Simulation summary

formula & space group & functional & result \\
\hline
Tl2F3 & C2/m & r²SCAN & volume of the unit cell 396.8 Å³; number of formula units Z 4; volume per atom 19.84 Å³ \\
Ca3GeO5 & P-43m & MS1 & volume of the unit cell (9 atoms) 132.5 Å³ \\
Bi2 Ir1 O5 & C2/c, #15 & r2SCAN+rVV10 & volume of the unit cell (Z = 4) 440.0 Å³ \\
rock salt calcium sulfide & Fm-3m, #225 & r²SCAN & volume of the unit cell 185.6 Å³; number of atoms in the cell 8; volume per atom 23.20 Å³ \\